DFT results

| compound | space group | method | result |
|---|---|---|---|
| Y2NiP | #38 | PBEsol | cell volume V (Z = 2) 156.8 Å³; volume per atom 19.60 Å³ |
| HfO2 | #152 | LDA | unit cell volume 214.2 Å³; number of atoms in the cell 9 |
| K2Ga2IBr5 | #1 | LDA | unit cell volume 302.8 Å³; number of formula units Z 1; volume per atom 30.28 Å³ |
| Sr2SbBr | #166 | PBEsol | unit-cell volume (hexagonal axes, 12 atoms) 425.6 Å³ |